| compound | space group | method | computed smallest direct gap [eV] |
|---|---|---|---|
| triclinic Ag2PSe3 | P-1 | HSE06 hybrid DFT | 1.54 |